tetragonal CaAu2Zn4 [P4_2/mnm] by r²SCAN → spectral reflectance R(λ) at 450 nm 64 %, spectral reflectance R(λ) at 550 nm 64 %, spectral reflectance R(λ) at 633 nm 67 %, spectral reflectance R(λ) at 650 nm 67 %
monoclinic Ag5S2F2 [C2/m] by r²SCAN → electron occupation of the 4d subshell per silver atom 9.8, Ag 4d-band center vs. E_F (occupied states) -3.44 eV, electron occupation of the 3p subshell per sulfur atom 4.8, S 3p-band center vs. E_F (occupied states) -3.44 eV, electron occupation of the 2p subshell per fluorine atom 5.7, F 2p-band center vs. E_F (occupied states) -4.26 eV